Calculated properties

Ba(O2)2 (space group P-1) by HSE06 → unit cell volume (Z = 2) 172.7 Å³